With PET-OMAD-S (machine-learned potential), we obtain for Mg2CdAsP in Pmm2, No. 25 a unit cell volume of 305.2 Å³, a number of atoms in the cell of 15 and a volume per atom of 20.34 Å³.
With r2SCAN+rVV10, we obtain for W2S3Te in P3m1, No. 156 a conventional cell volume of 118.7 Å³ and a number of formula units Z of 1.
Calculations on Mg5S4Se in I4/mmm with r²SCAN yield a cell volume (20 atoms) of 364.0 Å³.
Calculations on SrLa5Ni2N6 in P4mm with r²SCAN yield a unit cell volume (Z = 1) of 247.7 Å³.
With HSE06, we obtain for Zr8MgAl in P4/m, No. 83 a cell volume V of 223.0 Å³ and a number of atoms in the cell of 10.
Calculations on cubic sodium sulfide with rev-vdW-DF2 yield a conventional cell volume of 277.8 Å³, a number of formula units Z of 4 and a volume per atom of 23.15 Å³.
Calculations on ZrTiMn4 in P63mc, No. 186 with PBEsol yield a volume of the unit cell of 155.6 Å³, a number of formula units Z of 2 and a volume per atom of 12.97 Å³.
Calculations on V4ZnC2S in P-6m2 with SevenNet-0 (machine-learned potential) yield a unit-cell volume (8 atoms) of 92.95 Å³.